Pb3CdSe4 (I4/mmm) (I4mm order) was studied in PET-OMat-S (machine-learned potential), where its volume equals 28.6 A^3/atom.

BiScSb₂S₃Te₃ (Pm) was studied in MN12-SX, where its calculated Eg^dir equals 1.207 eV and its median optical excitation energy equals 3.065 eV.

Within hybrid DFT (HSE06), AgSb₂F₁₂ (P1̄) is found to have a magnitude of the largest Ag magnetic moment within atomic spheres of 0.67 Bohr magnetons.

Within DFT (r2SCAN), Li₂TeO₄ (P4₁22) (at 600 K) is found to have a phonon thermal conductivity of 2.2 W/mK, a κ_lat without phonon-isotope scattering of 2.2 W/mK, a κL at 100 nm grain size of 1.9 W/mK, a phonon thermal diffusivity of 0.64 mm²/s, an isochoric heat capacity Cv of 3.49 MJ/(m³ K) and a heat-capacity-weighted anharmonic linewidth-to-frequency ratio in percent of 7.4.

ZnCuLa (P6̄2m) was studied in DFT (r2SCAN), where its Zn quadrupolar coupling constant CQ (absolute value) equals 3.27 MHz and its highest ν_NQR(Zn) equals 0.970 MHz.

MgB₂GeO₆ (R3̄) was studied in r2SCAN+rVV10, where its median optical excitation energy equals 12.85 eV.

Within DFT (r2SCAN), YSr₂AsO₆ (R3̄) is found to have an average volume of strontium atoms by Bader partitioning of 16.3 Å³, an average volume of yttrium atoms by Bader partitioning of 11.6 Å³, an average volume of arsenic atoms by Bader partitioning of 5.8 Å³ and an average volume of oxygen atoms by Bader partitioning of 13.2 Å³.

Within PET-OMat-S (machine-learned potential), Al₃Ni₂ (I4/mmm) (-1.2% uniaxial strain along [100]) is found to have a volume of 12.8 A^3/atom.

Within r2SCAN+rVV10, C₁₆H₁₆CaO₅S (Cmc2₁) is found to have a minimum hydrogen–carbon bond distance d_min of 1.08 Å, a minimum carbon–oxygen bond distance d_min of 1.26 Å, a smallest carbon–carbon separation d_min of 1.39 Å, a minimum oxygen–sulfur bond distance d_min of 1.52 Å and a minimum calcium–oxygen bond distance d_min of 2.33 Å.

Ni₃TaSe₄ (P4̄3m) was studied in DFT (r2SCAN), where its Ni 3d partial density of states at the Fermi level per eV per Ni atom equals 0.64, its Ta 5d partial density of states at the Fermi level per eV per Ta atom equals 0.10 and its Se 4p partial density of states at the Fermi level per eV per Se atom equals 0.11.

Ga₄Zn₃AgBa₂ (P4̄m2) was studied in DFT (r2SCAN), where its interband imaginary permittivity ε″ at 0.5 eV equals 58, its interband imaginary permittivity ε″ at 0.75 eV equals 30, its interband imaginary permittivity ε″ at 1 eV equals 25, its interband imaginary permittivity ε″ at 1.25 eV equals 26, its interband imaginary permittivity ε″ at 1.5 eV equals 23 and its interband imaginary permittivity ε″ at 2 eV equals 14.

Within DFT (r2SCAN), InZr3F15 (R-3c) is found to have an εs of 9.6.